DFT results

a model fitted to full electron-phonon transport (PBEsol, on bands fitted to HSE06's, with spin-orbit coupling) gives cotunnite-type barium chlorobromide a peak directionally averaged thermoelectric power factor for holes, predicted by a model fit to full matrix elements of 1.4 μW/(cm K²). a model fitted to full electron-phonon transport (PBEsol, on bands fitted to HSE06's, with spin-orbit coupling) gives RhAsS (#198) a peak directionally averaged thermoelectric power factor for holes, predicted by a model fit to full matrix elements of 58 μW/(cm K²). a model fitted to full electron-phonon transport (PBEsol, on bands fitted to HSE06's, with spin-orbit coupling) gives Mg2ZnP2 (P3m1) a peak directionally averaged thermoelectric power factor for holes, predicted by a model fit to full matrix elements of 5.8 μW/(cm K²). a model fitted to full electron-phonon transport (PBEsol, on bands fitted to HSE06's, with spin-orbit coupling) gives MgS (F-43m) a peak directionally averaged thermoelectric power factor for holes, predicted by a model fit to full matrix elements of 8.7 μW/(cm K²).